- YCo6P4 in P-6m2: r2SCAN meta-GGA worst-axis ρ_0λ 70.8 ×10⁻¹⁶ Ω m²
- tetragonal Ti₂RhAu in P4/mmm, No. 123: r2SCAN meta-GGA worst-axis ρ_0λ 22.0 ×10⁻¹⁶ Ω m²
- Zr2Ag in P4/nmm: r2SCAN meta-GGA worst-axis ρ_0λ 18.1 ×10⁻¹⁶ Ω m²
- hexagonal YNi₄Ga in P-6m2, No. 187: r2SCAN meta-GGA worst-axis ρ_0λ 21.8 ×10⁻¹⁶ Ω m²
- orthorhombic Cr₂CoIr in Pmm2, No. 25: r2SCAN meta-GGA worst-axis ρ_0λ 15.1 ×10⁻¹⁶ Ω m²
- orthorhombic LaMg₂Bi₂ in Cmcm, No. 63: r2SCAN+rVV10 worst-axis ρ_0λ 258 ×10⁻¹⁶ Ω m²
- Ti5Pd4P4 in I4/m: r2SCAN meta-GGA worst-axis ρ_0λ 21.8 ×10⁻¹⁶ Ω m²
- trigonal AgBiTeO₆ in P-31c, No. 163: r2SCAN meta-GGA worst-axis ρ_0λ 175 ×10⁻¹⁶ Ω m²
- tetragonal Hf₄NbIn₃ in P4/mmm, No. 123: r2SCAN meta-GGA worst-axis ρ_0λ 135 ×10⁻¹⁶ Ω m²
- hexagonal Zr₅Ga₃O in P6₃/mcm, No. 193: r2SCAN meta-GGA worst-axis ρ_0λ 34.1 ×10⁻¹⁶ Ω m²
- Hf3ZrN in Cm: r2SCAN meta-GGA worst-axis ρ_0λ 110 ×10⁻¹⁶ Ω m²
- orthorhombic SmCoC₂ in Amm2, No. 38: r2SCAN meta-GGA worst-axis ρ_0λ 36.7 ×10⁻¹⁶ Ω m²
- tetragonal ZrPt₉Sn₂ in P4/mmm, No. 123: r2SCAN meta-GGA worst-axis ρ_0λ 50.4 ×10⁻¹⁶ Ω m²
- Ba3Mg4Ge4 in Immm: r2SCAN meta-GGA worst-axis ρ_0λ 996 ×10⁻¹⁶ Ω m²
- tetragonal CeCo₂As₂ in I4/mmm, No. 139: r2SCAN meta-GGA worst-axis ρ_0λ 21.7 ×10⁻¹⁶ Ω m², current spin polarization 75 %
- tetragonal Sc₄RuIr in P4/mmm, No. 123: r2SCAN meta-GGA worst-axis ρ_0λ 29.1 ×10⁻¹⁶ Ω m², current spin polarization 4 %
- tetragonal Sc₅Ni₄Cu in P4/mmm, No. 123: r2SCAN meta-GGA worst-axis ρ_0λ 11.0 ×10⁻¹⁶ Ω m²
- orthorhombic Ca₂CoRhN₂ in Pmmm, No. 47: r2SCAN meta-GGA worst-axis ρ_0λ 128 ×10⁻¹⁶ Ω m²
- Ta4WIr5 in P4/mmm: r2SCAN meta-GGA worst-axis ρ_0λ 10.9 ×10⁻¹⁶ Ω m²
- monoclinic ZrPtSi₃ in P2/m, No. 10: r2SCAN meta-GGA worst-axis ρ_0λ 46.1 ×10⁻¹⁶ Ω m²
- Ba6RhSe2Br3 in C2/m: r2SCAN+rVV10 worst-axis ρ_0λ 118 ×10⁻¹⁶ Ω m², current spin polarization 55 %
- monoclinic Ba₄SrAg₂ in P2₁/m, No. 11: r2SCAN meta-GGA worst-axis ρ_0λ 83.2 ×10⁻¹⁶ Ω m², current spin polarization 4 %
- La2AuGe3 in Fmmm: r2SCAN meta-GGA worst-axis ρ_0λ 39.1 ×10⁻¹⁶ Ω m²
- orthorhombic MgAg₂Au₂Ga in Pmc2₁, No. 26: r2SCAN meta-GGA worst-axis ρ_0λ 15.8 ×10⁻¹⁶ Ω m²